{"compound": "KNa3Ag2Sb2", "space_group": "Pm", "method": "r2SCAN+rVV10", "electron mass (along b) [m_e]": 0.19, "electron mass (at 8° from the normal to the ab plane) [m_e]": 0.33, "electron mass (at 8° from a) [m_e]": 0.68}